Calculated properties

Within HSE06, C₃H₈N₂O₆Zn (No. 19) is found to have a theoretical band gap of 6.32 eV.
a (100)-oriented zircon-type GdVO₄ surface (7.2 Å film) was studied in PBEsol, where its surface electron affinity equals 4.21 eV.
indium tin bismuth antimonide (In₄Sn₄Bi₃Sb) (No. 215) was studied in r2SCAN+rVV10+SOC, where its volume equals 32.9 Å³/atom.
intermetallic NbVMn₂ (No. 225) was studied in LDA, where its lowest optical phonon at the zone centre (negative if imaginary) equals 241.9 cm⁻¹.